Simulation summary

We ran optB86b-vdW on inverse Heusler Mn2CoGe (space group F-43m) and found that its total magnetic moment per formula unit is 2.99 μB.

When CsK4GeO4(NH2) (space group #5) is calculated with r²SCAN, the magnetic moment is 0.00 μB per formula unit.

We ran r²SCAN on OsBe15Sn16As32 (space group #81) and found that its magnetic moment is 0.00 μB per formula unit.

When δ-VN is calculated with rev-vdW-DF2, the magnetic moment is 0.00 μB per formula unit.

When Ba2RuSnO6 (space group #123) is calculated with DFT-LDA (remark: doubtful), the magnetic moment is 0.00 μB per formula unit.

We ran r²SCAN on Mn3As (space group Pm-3n) and found that its net magnetic moment per formula unit is 10.92 μB.

We ran r2SCAN+rVV10 on BaIrTe3 (space group #62) and found that its magnetic moment is 0.00 μB per formula unit.

We ran BEEF-vdW on FeCoSn4 (space group #97) (remark: other calculations of this phase find no net moment) and found that its total spin moment is 2.39 μB/formula unit.

When Ca2CoPt3 (space group #166) is calculated with GGA-PBEsol (remark: not the ground state), the magnetic moment is 1.46 μB per formula unit.

When YTiF6 (space group #225) is calculated with HSE (remark: another spin order may be lower), the magnetic moment is 1.00 μB per formula unit.

When MnCoB (space group Ima2) is calculated with r2SCAN+rVV10, the total magnetic moment is 4.05 μB/formula unit.

When Zr4O (space group #64) is calculated with r²SCAN, the magnetic moment is 0.00 μB/formula unit.

When Fe2Co (space group I4/mmm) is calculated with r²SCAN, the total spin moment is 7.4 μB per formula unit.

We ran r²SCAN on Zr13Ta3N16 (space group #221) and found that its magnetic moment is 0.00 μB per formula unit.

When Na2O2 (space group #189) is calculated with r²SCAN, the magnetic moment is 0.00 μB/formula unit.

We ran TM on TlCoCl3 (space group #194) (remark: other calculations of this phase find no net moment) and found that its total spin moment per formula unit is 2.95 μB.